Crystal  Symmetry  Method  Remark  Result  experiment
hexagonal Ca₂V₃O₈  #173  hybrid DFT (HSE06)  -  electronic contribution to the dielectric constant 4.26; RI 2.06; linear birefringence 0.365; reflectance in the transparent region below the gap 0.121; electronic part of the polarisability (αel) 20.1 Å³ per formula unit  -
pyrochlore Sm₂Tc₂O₇  -  r2SCAN and HSE06  -  electronic contribution to the dielectric constant 5.31; ionic dielectric constant ε_ion 15.1; RI 2.31; linear birefringence 0.000; reflectance in the transparent region below the gap 0.156; electronic part of the polarisability (αel) 19.6 Å³ per formula unit  -
monoclinic Ca₂ZrWO₆  #14  hybrid DFT (HSE06)  -  electronic contribution to the dielectric constant 5.06; RI 2.25; linear birefringence 0.062; reflectance in the transparent region below the gap 0.148; electronic part of the polarisability (αel) 17.2 Å³ per formula unit  -
β-V2O5  P21/m  DFT (r2SCAN)  -  electronic contribution to the dielectric constant 6.11  V2O5 (Pmmn): electronic permittivity = 4
tetragonal magnesium silicon arsenide  #122  DFT (r2SCAN)  a coarse k-mesh leaves it low  electronic contribution to the dielectric constant 8.3  -
orthorhombic NaScCl₄  #60  r2SCAN and r2SCAN+rVV10  -  electronic contribution to the dielectric constant 2.95; ionic dielectric constant ε_ion 3.58; RI 1.72; linear birefringence 0.057; reflectance in the transparent region below the gap 0.070; electronic part of the polarisability (αel) 13.9 Å³ per formula unit  -
vacancy-ordered double perovskite potassium hexachloropalladate  #225  hybrid DFT (HSE06)  -  electronic contribution to the dielectric constant 3.39; RI 1.84; linear birefringence 0.000; reflectance in the transparent region below the gap 0.088; electronic part of the polarisability (αel) 24.6 Å³ per formula unit  -
tetragonal Al₂CS  #115  hybrid DFT (HSE06)  -  electronic contribution to the dielectric constant 6.11; RI 2.47; linear birefringence 0.051; reflectance in the transparent region below the gap 0.180; electronic part of the polarisability (αel) 9.15 Å³ per formula unit  -
rhombohedral MgZnS₂  #160  DFT (r2SCAN)  -  electronic contribution to the dielectric constant 4.56; ionic dielectric constant ε_ion 2.95; RI 2.13; linear birefringence 0.034; reflectance in the transparent region below the gap 0.131; electronic part of the polarisability (αel) 10.9 Å³ per formula unit  -
PbFCl-type NdSeF  -  DFT (r2SCAN)  -  electronic contribution to the dielectric constant 6.10; ionic dielectric constant ε_ion 9.56; RI 2.47; linear birefringence 0.350; reflectance in the transparent region below the gap 0.179; electronic part of the polarisability (αel) 8.78 Å³ per formula unit  -
orthorhombic Mg₃Mn₂O₈  #64  r2SCAN+U and HSE06  -  electronic contribution to the dielectric constant 3.81; ionic dielectric constant ε_ion 6.60; RI 1.95; linear birefringence 0.034; reflectance in the transparent region below the gap 0.104; electronic part of the polarisability (αel) 16.2 Å³ per formula unit  -
monazite-type calcium sulphate  -  hybrid DFT (HSE06)  -  electronic contribution to the dielectric constant 2.64; RI 1.62; linear birefringence 0.038; reflectance in the transparent region below the gap 0.057; electronic part of the polarisability (αel) 6.01 Å³ per formula unit  CaSO4 (anhydrite, Cmcm): electronic permittivity = 2.5 (polycrystal, optical frequencies), size of the birefringence = 0.044 (single crystal, average value for the natural mineral); CaSO4 (monoclinic): refractive index = 1.5
SrCuF6  P-1  hybrid DFT (HSE06)  -  electronic contribution to the dielectric constant 3.50; RI 1.87; linear birefringence 0.247; reflectance in the transparent region below the gap 0.092; electronic part of the polarisability (αel) 10.5 Å³ per formula unit  -
BaLaInS4  P21/m  hybrid DFT (HSE06)  -  electronic contribution to the dielectric constant 5.12; RI 2.26; linear birefringence 0.089; reflectance in the transparent region below the gap 0.150; electronic part of the polarisability (αel) 26.5 Å³ per formula unit  -
monoclinic Ag₂Cr₂AsS₆  #12  hybrid DFT (HSE06)  -  electronic contribution to the dielectric constant 8.14; RI 2.85; linear birefringence 0.446; reflectance in the transparent region below the gap 0.231; electronic part of the polarisability (αel) 37.9 Å³ per formula unit  -
tetragonal MgAl₂Te₄  #121  hybrid DFT (HSE06)  -  electronic contribution to the dielectric constant 6.33; RI 2.52; linear birefringence 0.071; reflectance in the transparent region below the gap 0.186; electronic part of the polarisability (αel) 34.2 Å³ per formula unit  -